compound & space group & case & functional & remark & result \\
\hline
monoclinic V2Te2O9 & P21/c & molybdenum dopant on a vanadium site, crystallographic site 4e, x/a = -0.0, y/b = 0.25, z/c = 0.04 & r²SCAN with HSE06 band edges & further charges may be stable & no. of unpaired electrons for defect charge +1 0.00; no. of unpaired electrons for defect charge 0 1 \\
β-Mo2HfO8 & C2/c & niobium dopant on a hafnium site & r²SCAN with HSE06 band edges & further charges may be stable & no. of unpaired electrons for defect charge +1 0.00; no. of unpaired electrons for defect charge 0 1 \\
orthorhombic palladium fluoride (PdF4) & Fdd2 & interstitial palladium & r²SCAN with HSE06 band edges & further charges may be stable & no. of unpaired electrons for defect charge +2 2; no. of unpaired electrons for defect charge +1 1 \\
Cu2HgGeSeS3 & Cm & Ni on Cu's site & r²SCAN with HSE06 band edges & - & no. of unpaired electrons for defect charge +1 2; no. of unpaired electrons for defect charge 0 1 \\
tetragonal zinc beryllium selenide (ZnBeSe2) & I-42d & interstitial selenium & r²SCAN with HSE06 band edges & - & no. of unpaired electrons for defect charge +2 0.00; no. of unpaired electrons for defect charge +1 1; no. of unpaired electrons for defect charge 0 0.00; no. of unpaired electrons for defect charge -2 0.00 \\
chalcopyrite CdGeP2 & - & vacancy on the phosphorus sublattice & r²SCAN with HSE06 band edges & - & no. of unpaired electrons for defect charge +1 0.00; no. of unpaired electrons for defect charge 0 1; no. of unpaired electrons for defect charge -1 0.00 \\
beta-Ga2Se3 & - & interstitial selenium & r²SCAN with HSE06 band edges & further charges may be stable & no. of unpaired electrons for defect charge +2 0.00; no. of unpaired electrons for defect charge +1 1; no. of unpaired electrons for defect charge 0 0.00; no. of unpaired electrons for defect charge -2 0.00 \\
monoclinic thallium copper tantalum sulfide (Tl3Cu3Ta2S8) & C2 & tungsten dopant on a tantalum site & r²SCAN+rVV10 with HSE06 band edges & - & no. of unpaired electrons for defect charge +1 0.00; no. of unpaired electrons for defect charge 0 1; no. of unpaired electrons for defect charge -1 2 \\
Ra2In2O5 & Ima2 & In vacancy, site 4b at 0.25 0.56 0.02 & r²SCAN with HSE06 band edges & further charges may be stable & no. of unpaired electrons for defect charge +2 1; no. of unpaired electrons for defect charge +1 0.00; no. of unpaired electrons for defect charge 0 1; no. of unpaired electrons for defect charge -1 0.00; no. of unpaired electrons for defect charge -3 0.00 \\
rhombohedral CuSr2O2Br & R-3m & copper on the strontium site & r²SCAN with HSE06 band edges & - & no. of unpaired electrons for defect charge 0 1; no. of unpaired electrons for defect charge -1 0.00 \\
tetragonal Bi2ErO4Cl & P4/mmm & sulfur dopant on a chlorine site & r²SCAN with HSE06 band edges & further charges may be stable & no. of unpaired electrons for defect charge 0 1; no. of unpaired electrons for defect charge -1 0.00 \\
Sr2Zr3O8 & C2/m & interstitial Zr & r²SCAN with HSE06 band edges & - & no. of unpaired electrons for defect charge +4 0.00; no. of unpaired electrons for defect charge +3 1; no. of unpaired electrons for defect charge +2 0.00; no. of unpaired electrons for defect charge 0 2; no. of unpaired electrons for defect charge -1 1 \\
monoclinic barium copper cadmium sulfide (Ba2Cu2Cd2S5) & C2/m & cadmium on the copper site & r²SCAN with HSE06 band edges & - & no. of unpaired electrons for defect charge +1 0.00; no. of unpaired electrons for defect charge 0 1; no. of unpaired electrons for defect charge -1 0.00; no. of unpaired electrons for defect charge -3 0.00 \\
α-quartz SiO2 & - & zinc dopant on a silicon site & r²SCAN with HSE06 band edges & further charges may be stable & no. of unpaired electrons for defect charge 0 2; no. of unpaired electrons for defect charge -1 1; no. of unpaired electrons for defect charge -2 0.00 \\
orthorhombic strontium tantalum nitride (Sr2TaN3) & Cmc21 & sulfur dopant on a nitrogen site, Wyckoff position 8b at (0.14, 0.2, 0.53) & r²SCAN with HSE06 band edges & further charges may be stable & no. of unpaired electrons for defect charge +1 0.00; no. of unpaired electrons for defect charge 0 1 \\
Sc2W3O12 & Pbcn & Sc on W's site, site 8d at 0.14 0.4 0.38 & r²SCAN with HSE06 band edges & further charges may be stable & no. of unpaired electrons for defect charge +3 2; no. of unpaired electrons for defect charge +2 1; no. of unpaired electrons for defect charge 0 1; no. of unpaired electrons for defect charge -1 0.00; no. of unpaired electrons for defect charge -3 0.00 \\
monoclinic tantalum oxide (Ta2O5) & Cm & hafnium dopant on a tantalum site, Wyck. 2a, frac. coords. 0.48 0 0.45 & r²SCAN with HSE06 band edges & - & no. of unpaired electrons for defect charge +1 0.00; no. of unpaired electrons for defect charge 0 1; no. of unpaired electrons for defect charge -1 0.00 \\
K2Sn(NH2)6 & R-3 & O on N's site & r²SCAN with HSE06 band edges & further charges may be stable & no. of unpaired electrons for defect charge +1 0.00; no. of unpaired electrons for defect charge 0 1 \\
1T-ZrS2 & - & tantalum dopant on a zirconium site & r²SCAN+rVV10 with HSE06 band edges & further charges may be stable & no. of unpaired electrons for defect charge +1 0.00; no. of unpaired electrons for defect charge 0 1 \\
orthorhombic barium aluminum oxide (BaAl4O7) & Pmn21 & interstitial oxygen & r²SCAN with HSE06 band edges & further charges may be stable & no. of unpaired electrons for defect charge +1 1; no. of unpaired electrons for defect charge 0 0.00; no. of unpaired electrons for defect charge -1 1; no. of unpaired electrons for defect charge -2 0.00 \\
trigonal indium gallium nitride (InGa3N4) & P3m1 & vacancy on the gallium sublattice, 1b site (1/3, 2/3, 0.26) & r²SCAN with HSE06 band edges & - & no. of unpaired electrons for defect charge -1 2; no. of unpaired electrons for defect charge -2 1; no. of unpaired electrons for defect charge -3 0.00 \\
monoclinic GeSe2O6 & P21/c & gallium dopant on a germanium site & r²SCAN with HSE06 band edges & - & no. of unpaired electrons for defect charge +2 1; no. of unpaired electrons for defect charge +1 0.00; no. of unpaired electrons for defect charge 0 1; no. of unpaired electrons for defect charge -1 0.00 \\
monoclinic ZnBa2Si2O7 & C2/c & vacancy on the zinc sublattice & r²SCAN with HSE06 band edges & - & no. of unpaired electrons for defect charge +2 0.00; no. of unpaired electrons for defect charge +1 1; no. of unpaired electrons for defect charge 0 0.00; no. of unpaired electrons for defect charge -1 1; no. of unpaired electrons for defect charge -2 0.00 \\
bridgmanite (MgSiO3) & - & aluminum dopant on a magnesium site & r²SCAN with HSE06 band edges & further charges may be stable & no. of unpaired electrons for defect charge +1 0.00; no. of unpaired electrons for defect charge 0 1 \\